Simulation summary

Compound  Space group  Theory  Result
TlIO₄ (thallium periodate)  I4₁/a  r2SCAN meta-GGA  Tl RMS displacement per axis at 0 K 0.045 Å; I RMS displacement per axis at 0 K 0.042 Å; O RMS displacement per axis at 0 K 0.075 Å
LaCuTe₂  P2/m  r²SCAN+rVV10  La RMS displacement per axis at 0 K 0.038 Å; Cu RMS displacement per axis at 0 K 0.053 Å; Te RMS displacement per axis at 0 K 0.039 Å
Ca₃Al₂N₄  Pnna  r2SCAN meta-GGA  Ca RMS displacement per axis at 0 K 0.049 Å; Al RMS displacement per axis at 0 K 0.044 Å; N RMS displacement per axis at 0 K 0.057 Å
BaNi2Sn2O7  I4/mmm  r²SCAN+U  Ba RMS displacement per axis at 0 K 0.036 Å; Ni RMS displacement per axis at 0 K 0.038 Å; Sn RMS displacement per axis at 0 K 0.029 Å; O RMS displacement per axis at 0 K 0.056 Å